SnCoSb2 (R3m) | PET-OMat-S (machine-learned potential) | unit cell volume (hexagonal axes, Z = 3) 345.2 Å³